Simulation summary

compound & space group & method & result \\
\hline
InGaAl₂P₄ & No. 38 & r²SCAN & unit cell volume 346.3 Å³; number of formula units Z 2 \\
BiPd & No. 194 & GGA-PBE & unit cell volume 92.77 Å³; number of formula units Z 2 \\
Li₂TeCl₆ & No. 162 & r2SCAN+rVV10 & unit cell volume 198.1 Å³; number of formula units Z 1 \\
YZnAl & No. 164 & r²SCAN & unit cell volume 124.6 Å³; number of formula units Z 2 \\
Al2InN3 & I4/mmm & GGA-PBE & volume of the unit cell 122.4 Å³; number of atoms in the cell 12 \\
NaFe₂O₃F & No. 8 & r²SCAN & conventional cell volume 318.9 Å³; number of formula units Z 4 \\
Ti₃Sn & No. 221 & PET-MAD-S 1.6 (machine-learned potential) & volume of the conventional unit cell (4 atoms) 71.90 Å³ \\
Cs₈PI₅ & No. 82 & r2SCAN+rVV10 & cell volume 1385 Å³; number of atoms in the cell 28 \\
Ba₇CaHf₈O₂₄ & No. 221 & GGA-PBE & cell volume V 591.9 Å³; number of formula units Z 1 \\
Hf₃TiIr₂Al₁₆ & No. 107 & r²SCAN & unit cell volume 730.7 Å³; number of atoms in the cell 44 \\
GaAlP₂ & No. 156 & r²SCAN & unit cell volume 81.70 Å³; number of formula units Z 1 \\
Re₃Si & No. 223 & HISS & unit-cell volume (Z = 2) 110.8 Å³; volume per atom 13.86 Å³ \\
ZrZnPbAl & No. 47 & HSE & unit-cell volume 78.75 Å³; number of atoms in the cell 4; volume per atom 19.69 Å³ \\
quartz (silica) & No. 154 & GGA-PBE & unit cell volume (9 atoms) 120.4 Å³ \\
Na₂LaScSeS₃ & No. 6 & optB86b-vdW & unit-cell volume 185.8 Å³; number of atoms in the cell 8; volume per atom 23.23 Å³ \\
Pb₃Sn₂SSe₄ & No. 139 & GGA-PBEsol & conventional cell volume 539.2 Å³; number of formula units Z 2 \\
Sc2Au2CuZnAl2 & P-4m2 & PET-MAD-S 1.6 (machine-learned potential) & volume of the unit cell (8 atoms) 132.4 Å³ \\
In₂GaAlO₆ & No. 146 & MACE-MPA-0+D3(BJ) (machine-learned potential) & conventional cell volume (hexagonal axes, 30 atoms) 323.3 Å³ \\
Hf₃AgN & No. 63 & r²SCAN & cell volume (20 atoms) 338.6 Å³; volume per atom 16.93 Å³ \\
Sr₂Ca₂P₂O & No. 139 & r²SCAN & unit cell volume (Z = 2) 328.7 Å³ \\
Pb5HgSe3Te3 & P3m1 & r²SCAN & cell volume V 371.3 Å³; number of atoms in the cell 12 \\
Ag₆TeSe₅ & No. 156 & MACE-MPA-0 (machine-learned potential) & unit-cell volume 324.2 Å³; number of atoms in the cell 12 \\
Be₂Zn₂TeS₃ & No. 8 & r²SCAN & volume of the unit cell 301.1 Å³; number of atoms in the cell 16; volume per atom 18.82 Å³ \\
cubic strontium stannate & - & GGA-PBE & cell volume V 69.01 Å³; number of formula units Z 1 \\